MnCa2B2O6 [P21/c]
functional: r2SCAN
magnetic moment per formula unit: 0.00 μB